Hf2Ta2SSe7 (P3m1) | HSE06+D3(BJ) (remark: doubtful: it includes the strain energy of another functional's geometry) | E_f -1.2 eV atom⁻¹
tetragonal GaHfIr₂ (P4/mmm, #123) | DFT (r2SCAN) | E_f -0.8 eV atom⁻¹
triclinic (C₂H₅ON)(As₄O₆) (P1̄, #2) | HSE06+D3 | E_f -0.8 eV atom⁻¹
CaCu2Sn2 (P4/nmm) | hybrid DFT (HSE06) (remark: doubtful: it includes the strain energy of another functional's geometry) | E_f -0.3 eV atom⁻¹
cubic SnNiCoHf (F4̄3m, #216) | DFT (r2SCAN) | E_f -0.4 eV atom⁻¹
FeB-type HfSi (Pnma) | PET-OMATPES (a learned potential that was trained on r2SCAN), at its own relaxed structure and not DFT's | E_f -0.9 eV atom⁻¹; vs experiment: formation enthalpy -142.26 kJ/mol
rhombohedral CuSc₅Se₆S₂ (R3m, #160) | PET-MAD-S 1.6 (machine-learned potential) | E_f -1.8 eV atom⁻¹
TaNb2VTe8 (C2/m) | r2SCAN+rVV10 | E_f -0.5 eV atom⁻¹
rhombohedral Hf₂AsTe₂ (R3̄m, #166) | r2SCAN+rVV10 | E_f -1.1 eV atom⁻¹
cubic CrMo (Fd3̄m, #227) | DFT (PBEsol) | E_f 0.1 eV atom⁻¹
orthorhombic CdYKSe₃ (Cmcm, #63) | r2SCAN+rVV10 | E_f -1.6 eV atom⁻¹
tetragonal In₅CdLa (P4/mmm, #123) | DFT (PBEsol) | E_f -0.3 eV atom⁻¹
orthorhombic Ni₂Pd₃PtSi₃ (Amm2, #38) | PET-OMat-S (machine-learned potential) | E_f -0.7 eV atom⁻¹
BaRuN (P42/mmc) | hybrid DFT (HSE06) (remark: doubtful: it includes the strain energy of another functional's geometry) | E_f -0.2 eV atom⁻¹
cubic AlRh₇ (Fm3̄m, #225) | DFT (PBEsol) | E_f -0.3 eV atom⁻¹
triclinic AuSbO₂ (P1̄, #2) | r2SCAN+rVV10 | E_f -1.1 eV atom⁻¹
monoclinic Ta₅Y₁₁O₂₈ (Pm, #6) | DFT (r2SCAN) | E_f -3.6 eV atom⁻¹
trigonal CdTbTlCl₆ (P3̄1c, #163) | r2SCAN+rVV10 | E_f -1.9 eV atom⁻¹
orthorhombic AlRh₂Pt₃ (Cmmm, #65) | hybrid DFT (HSE06) | E_f -0.5 eV atom⁻¹
cubic ZrLu₃ (Pm3̄m, #221) | DFT (PBEsol) | E_f 0.1 eV atom⁻¹
rhombohedral Ca₁₇Sr₂ (R3̄m, #166) | DFT (r2SCAN) | E_f 0.1 eV atom⁻¹
trigonal ordered Hg₀.₂₅Zn₀.₇₅S (P3m1, #156) | DFT (PBEsol) | E_f -0.6 eV atom⁻¹
Sb16Se21S3 (P-1) | r2SCAN+rVV10 | E_f -0.3 eV atom⁻¹
orthorhombic WY₂O₆ (P2₁2₁2₁, #19) | DFT (r2SCAN) | E_f -3.3 eV atom⁻¹; vs experiment: WY2O6 (P2/c): formation enthalpy -3.373 eV/atom
orthorhombic AgCs₂F₄ (Cmce, #64) | DFT (PBE) | E_f -2.1 eV atom⁻¹
monoclinic BeSrKCl₅ (C2/c, #15) | r2SCAN+rVV10 | E_f -2.3 eV atom⁻¹
orthorhombic ordered In₀.₅Ga₀.₅S (Ima2, #46) | PBEsol+D3(BJ) (remark: doubtful: it includes the strain energy of another functional's geometry) | E_f -0.6 eV atom⁻¹
monoclinic AlZn₂Au₈ (C2/m, #12) | DFT (r2SCAN) | E_f -0.2 eV atom⁻¹
tetragonal RuCrO₄ (I4₁md, #109) | hybrid DFT (HSE06) | E_f -1.5 eV atom⁻¹
triclinic CrAlGeSe₅ (P1̄, #2) | r2SCAN+rVV10 | E_f -0.7 eV atom⁻¹
cubic Ni₇Si (Fm3̄m, #225) | DFT (r2SCAN) | E_f -0.2 eV atom⁻¹
orthorhombic V₂NaO₅ (Pmmn, #59) | HSE06+D3 | E_f -2.4 eV atom⁻¹